Within r2SCAN, Ca4 S5 Sn1 (I4/mmm, No. 139) is found to have a ⟨q_Bader⟩(Ca) of 1.52 e, a ⟨q_Bader⟩(Sn) of 1.05 e and a ⟨q_Bader⟩(S) of -1.43 e.
Within r2SCAN, Au1 Cu1 Mg1 Zr1 (F-43m, No. 216) is found to have a ⟨q_Bader⟩(Mg) of 1.58 e, a ⟨q_Bader⟩(Zr) of 1.58 e, a ⟨q_Bader⟩(Cu) of -1.01 e and a ⟨q_Bader⟩(Au) of -2.15 e.
C13H10BrNO (P21) was studied in r2SCAN+rVV10, where its ⟨q_Bader⟩(C) equals 0.11 e, its ⟨q_Bader⟩(H) equals 0.12 e, its ⟨q_Bader⟩(O) equals -1.22 e, its ⟨q_Bader⟩(N) equals -1.33 e and its ⟨q_Bader⟩(Br) equals -0.10 e.
Co1 Fe2 (P4/mmm, No. 123) was studied in r2SCAN, where its ⟨q_Bader⟩(Fe) equals 0.13 e and its ⟨q_Bader⟩(Co) equals -0.26 e.
Pt3 Sc2 Si5 (Cmc21, No. 36) was studied in r2SCAN, where its ⟨q_Bader⟩(Sc) equals 1.60 e, its ⟨q_Bader⟩(Pt) equals -2.03 e and its ⟨q_Bader⟩(Si) equals 0.58 e.
Li7 Nb8 O24 (P1, No. 1) was studied in r2SCAN, where its ⟨q_Bader⟩(Li) equals 0.91 e, its ⟨q_Bader⟩(Nb) equals 2.88 e and its ⟨q_Bader⟩(O) equals -1.22 e.
Rb3LiPa2Te6 (C2/m) was studied in r2SCAN+rVV10, where its ⟨q_Bader⟩(Rb) equals 0.78 e, its ⟨q_Bader⟩(Li) equals 0.91 e, its ⟨q_Bader⟩(Pa) equals 1.94 e and its ⟨q_Bader⟩(Te) equals -1.19 e.
Within r2SCAN, Mg1 Sn1 Yb1 (P-62m, No. 189) is found to have a ⟨q_Bader⟩(Yb) of 1.28 e, a ⟨q_Bader⟩(Mg) of 1.40 e and a ⟨q_Bader⟩(Sn) of -2.68 e.